DFT results

Crystal, Symmetry, Theory, Conventional cell volume [Å³], Number of formula units Z, Volume per atom [Å³]
monoclinic CaSiGeO5, C2/c, r2SCAN, 346.2, 4, 10.82